- Sc2CoAs [Amm2]: DFT-r2SCAN energy above the hull (EAH) 89 meV per atom, E_coh per atom 4.77 eV/atom, density of states at the Fermi energy 0.28 per eV per atom, Sommerfeld parameter γ from the bare DOS at EF 2.64 mJ/(mol K²), D_calc 5.25 g/cm3
- Sc2MgPd intermetallic [P4/mmm, #123]: DFT-r2SCAN energy above the hull (EAH) 31 meV per atom, E_coh per atom 3.94 eV/atom, density of states at the Fermi energy 0.59 per eV per atom, Sommerfeld parameter γ from the bare DOS at EF 5.56 mJ/(mol K²), D_calc 4.47 g/cm3
- HfV2Pd8 intermetallic [C2/m, #12]: DFT-r2SCAN energy above the hull (EAH) 59 meV per atom, E_coh per atom 4.86 eV/atom, density of states at the Fermi energy 0.70 per eV per atom, Sommerfeld parameter γ from the bare DOS at EF 18.0 mJ/(mol K²), D_calc 11.28 g/cm3, formation enthalpy with spin-orbit coupling -0.447 eV/atom
- Cr8Ru intermetallic [I4/mmm, #139]: DFT-r2SCAN energy above the hull (EAH) 49 meV per atom, E_coh per atom 3.75 eV/atom, density of states at the Fermi energy 0.26 per eV per atom, Sommerfeld parameter γ from the bare DOS at EF 5.49 mJ/(mol K²), D_calc 7.34 g/cm3
- Co2VTe3 (cobalt vanadium telluride) [P21/m, #11]: r2SCAN+rVV10 energy above the hull (EAH) 135 meV per atom, E_coh per atom 3.92 eV/atom, density of states at the Fermi energy 0.39 per eV per atom, Sommerfeld parameter γ from the bare DOS at EF 5.46 mJ/(mol K²), D_calc 6.86 g/cm3, formation enthalpy with spin-orbit coupling -0.180 eV/atom
- CeMgPt intermetallic [P-62m, #189]: DFT-r2SCAN energy above the hull (EAH) 0.0 meV per atom, E_coh per atom 4.70 eV/atom, density of states at the Fermi energy 1.15 per eV per atom, Sommerfeld parameter γ from the bare DOS at EF 8.16 mJ/(mol K²), D_calc 8.75 g/cm3, formation enthalpy with spin-orbit coupling -0.896 eV/atom
- MgZrPdCu intermetallic [F-43m, #216]: DFT-r2SCAN energy above the hull (EAH) 23 meV per atom, E_coh per atom 4.27 eV/atom, density of states at the Fermi energy 0.73 per eV per atom, Sommerfeld parameter γ from the bare DOS at EF 6.84 mJ/(mol K²), D_calc 7.07 g/cm3
- TaWIr2 intermetallic [P4/mmm, #123]: DFT-r2SCAN energy above the hull (EAH) 67 meV per atom, E_coh per atom 8.02 eV/atom, density of states at the Fermi energy 0.63 per eV per atom, Sommerfeld parameter γ from the bare DOS at EF 5.96 mJ/(mol K²), D_calc 20.29 g/cm3, formation enthalpy with spin-orbit coupling -0.473 eV/atom
- KNb4O6 (potassium niobium oxide) [P4/mmm, #123]: DFT-r2SCAN energy above the hull (EAH) 0.0 meV per atom, E_coh per atom 6.45 eV/atom, density of states at the Fermi energy 0.26 per eV per atom, Sommerfeld parameter γ from the bare DOS at EF 6.8 mJ/(mol K²), D_calc 5.93 g/cm3
- Ta6Nb5 intermetallic [C2/m, #12]: DFT-r2SCAN energy above the hull (EAH) 5 meV per atom, E_coh per atom 7.26 eV/atom, density of states at the Fermi energy 1.27 per eV per atom, Sommerfeld parameter γ from the bare DOS at EF 33.0 mJ/(mol K²), D_calc 12.97 g/cm3, formation enthalpy with spin-orbit coupling -0.004 eV/atom
- Sr3ZnAl4 [Pmmn]: DFT-r2SCAN energy above the hull (EAH) 14 meV per atom, E_coh per atom 2.93 eV/atom, density of states at the Fermi energy 0.24 per eV per atom, Sommerfeld parameter γ from the bare DOS at EF 4.48 mJ/(mol K²), D_calc 3.23 g/cm3
- SrMgAu [P-62m]: DFT-r2SCAN energy above the hull (EAH) 17 meV per atom, E_coh per atom 2.92 eV/atom, density of states at the Fermi energy 0.62 per eV per atom, Sommerfeld parameter γ from the bare DOS at EF 4.38 mJ/(mol K²), D_calc 6.46 g/cm3, formation enthalpy with spin-orbit coupling -0.625 eV/atom
- β1-Cu3Al [Fm-3m, #225]: DFT-r2SCAN energy above the hull (EAH) 17 meV per atom, E_coh per atom 4.00 eV/atom, density of states at the Fermi energy 0.26 per eV per atom, Sommerfeld parameter γ from the bare DOS at EF 2.44 mJ/(mol K²), D_calc 7.48 g/cm3
- RbPt4O8 [R-3m]: DFT-r2SCAN energy above the hull (EAH) 62 meV per atom, E_coh per atom 4.27 eV/atom, density of states at the Fermi energy 0.54 per eV per atom, Sommerfeld parameter γ from the bare DOS at EF 16.6 mJ/(mol K²), D_calc 7.26 g/cm3, formation enthalpy with spin-orbit coupling -0.733 eV/atom
- La2YPt intermetallic [Pnma, #62]: DFT-r2SCAN energy above the hull (EAH) 35 meV per atom, E_coh per atom 5.11 eV/atom, density of states at the Fermi energy 1.08 per eV per atom, Sommerfeld parameter γ from the bare DOS at EF 10.20 mJ/(mol K²), D_calc 7.43 g/cm3, formation enthalpy with spin-orbit coupling -0.683 eV/atom
- V2CoIr5 [Pbam]: DFT-r2SCAN energy above the hull (EAH) 34 meV per atom, E_coh per atom 6.67 eV/atom, density of states at the Fermi energy 0.41 per eV per atom, Sommerfeld parameter γ from the bare DOS at EF 7.68 mJ/(mol K²), D_calc 17.39 g/cm3, formation enthalpy with spin-orbit coupling -0.458 eV/atom